Compound & Functional & Remark & Allen-Feldman thermal conductivity at 300 K [W/(m K)] & Thermal diffusivity at 300 K [mm²/s] \\
\hline
glassy SiCNH (atomic ratio Si:C:N:H = 38:21:12:29, mass density 2.510 g cm⁻³) & r2SCAN+rVV10 & a learned potential made the glass; this method failed its lab check; its conductivities tend to be low & 1.02 & 0.497 \\
glassy Bi₀.₆₆Nb₀.₃₄O₁.₈₄ & r2SCAN+rVV10 & a learned potential made the glass; this method failed its lab check; its conductivities tend to be low & 0.560 & 0.272 \\
glassy Te₀.₈₁Ge₀.₁₄Sb₀.₀₅ & r2SCAN+rVV10 & a learned potential made the glass; this method failed its lab check; its conductivities tend to be low & 0.133 & 0.118 \\
glassy Si₀.₇₁Mg₀.₂₉O₁.₇₁ & r2SCAN+rVV10 & a learned potential made the glass; this method failed its lab check; its conductivities tend to be low & 0.990 & 0.506 \\
glassy Al₀.₆Si₀.₂₂Ti₀.₁₈O₁.₇ & r2SCAN+rVV10 & a learned potential made the glass; this method failed its lab check; its conductivities tend to be low & 1.19 & 0.522 \\
non-crystalline Ga15Zn11.8Sn8.5Al5.3O59.3 & r2SCAN+rVV10 & a learned potential made the glass; this method failed its lab check; its conductivities tend to be low & 0.793 & 0.313 \\
glassy C₀.₆₃B₀.₂N₀.₁₇ (mass density 2.877 g cm⁻³) & r2SCAN+rVV10 & a learned potential made the glass; this method failed its lab check; its conductivities tend to be low & 1.99 & 0.912 \\
amorphous Sb34In11Te55 & r2SCAN+rVV10 & a learned potential made the glass; this method failed its lab check; its conductivities tend to be low & 0.159 & 0.137 \\